{"formula": "tetragonal In6AuCuPd8", "sg": "No. 139", "xc": "DFT (r2SCAN)", "conventional cell volume (Z = 2) [Å³]": 539.0}
{"formula": "tetragonal Mo4NbTa3", "sg": "No. 123", "xc": "mBEEF", "conventional cell volume [Å³]": 129.5, "number of formula units Z": 1, "volume per atom [Å³]": 16.19}